Simulation summary

Task: estimate the r2SCAN+U result for Ba2Fe2O5 (space group Imma).
Answer: magnetic moment 0.00 μB per formula unit

Q: What does hybrid DFT (HSE06) give for orthorhombic CoSeBr (space group Pmmn)?
A: The net magnetic moment is 0.00 μB per formula unit.

Task: estimate the DFT (r2SCAN) result for tetragonal Tm2MgGe2 (space group P4/mbm) (remark: 4f moments left out).
Answer: magnetic moment 0.00 μB per formula unit

Q: What does DFT (r2SCAN) give for orthorhombic V2Co3Ru (space group Cmmm)?
A: The net magnetic moment is 0.00 μB per formula unit.

Q: What does DFT (r2SCAN) give for SiOS (space group I212121)?
A: The magnetic moment per formula unit is 0.00 μB.

Q: What does DFT (r2SCAN) give for tetragonal RhSn4 (space group P4/nbm)?
A: The total magnetic moment is 0.00 μB/formula unit.

Q: What does optB86b-vdW give for trigonal Er2O2(CN2) (space group P-3m1) (remark: 4f moments left out)?
A: The magnetic moment is 0.00 μB/formula unit.

Task: estimate the DFT-PBEsol result for hexagonal Sr2CoAuP2 (space group P-6m2) (remark: doubtful; another spin order may be lower).
Answer: total spin moment 1.18 μB/formula unit

Task: estimate the DFT (r2SCAN) result for BaAu11In (space group C2/m).
Answer: magnetic moment 0.00 μB/formula unit

Task: estimate the r2SCAN+rVV10 result for tetragonal BaSr4O5 (space group I4/mmm).
Answer: net moment 0.00 μB/formula unit

Q: What does r2SCAN+rVV10 give for tetragonal SrLaCrS4 (space group I4mm)?
A: The net moment per formula unit is 0.00 μB.

Q: What does DFT (r2SCAN) give for RbSb2(PO4)(SO4)2 (space group P-1)?
A: The net magnetic moment is 0.00 μB per formula unit.

Q: What does r2SCAN+U give for CaNiV2O5 (space group C2221)?
A: The magnetic moment per formula unit is 0.00 μB.

Q: What does r2SCAN+rVV10 give for Rb3Pu3NbS8 (space group R-3m)?
A: The magnetic moment per formula unit is 16.00 μB.

Q: What does DFT (r2SCAN) give for orthorhombic NaHgAsO4 (space group Cmcm)?
A: The total magnetic moment is 0.00 μB per formula unit.

Q: What does DFT-PBEsol give for tetragonal V3CrPt4 (space group I4/mmm) (remark: doubtful; another spin order may be lower)?
A: The total spin moment is 0.65 μB per formula unit.